Computed values

When Ca3Sc2Bi4 in C2/m is calculated with r2SCAN+rVV10, the resistivity × MFP, worst axis is 378 ×10⁻¹⁶ Ω m².
When a (0001)-oriented surface of BaSr₂MgSi₂O₈ in P3̄m1, #164 (terminated by a half-occupied layer of BaO₂ over Si, from the bulk band edges) is calculated with HSE06, the surface EA is -0.01 eV.
We ran r²SCAN on Sc₂Mg₂Hf in I4/mmm, #139 and found that its ΔHf is -0.03 eV/atom.
We ran r2SCAN+rVV10 on FrRbTiSe₃ in C2/m, #12 and found that its calculated smallest direct gap is 1.43 eV, its calculated fundamental gap including spin–orbit effects is 1.42 eV and its calculated min. direct gap (incl. SOC) is 1.42 eV.
When a zinc-on-barium antisite defect in alpha-BaZn₂As₂ (in the growth limit that most favours this defect) is calculated with r2SCAN with HSE06 band edges, the E_f(q = 0, EF = E_VBM) is 1.16 eV, the E_f(q = -1, EF = E_VBM) is 1.75 eV and the E_f(q = -2, EF = E_VBM) is 1.76 eV.
When YCo₃ZnB in P6/mmm, #191 is calculated with r²SCAN, the mean Bader charge on yttrium atoms is 1.67 e, the mean Bader charge on cobalt atoms is -0.31 e, the mean Bader charge on zinc atoms is -0.24 e and the mean Bader charge on boron atoms is -0.49 e.
We ran r2SCAN with HSE06 band edges on a niobium substitutional on hafnium in SrCa₃Hf₄O₁₂ in Pm, #6 (2c (0.49, 0.25, 0.96)) (remark: further charges may be stable) and found that its acceptor ionization energy (-/0) is 4.91 eV, its (-/0) thermodynamic transition level below the conduction band edge is 1.16 eV, its (2-/-) thermodynamic transition level above the valence band edge is 5.52 eV and its (2-/-) thermodynamic transition level below the conduction band edge is 0.55 eV.
We ran r2SCAN+U on SrCeTi₂O₆ in I4̄2m, #121 and found that its ΔHf is -3.50 eV/atom.